Calculations on HfSnSi2O7 (No. 5) with r2SCAN meta-GGA yield a distance to the next valence band of 1.74 eV.

With r2SCAN+rVV10, we obtain for Tl4Y3BiS8 (No. 166) a distance to the next valence band of 0.82 eV.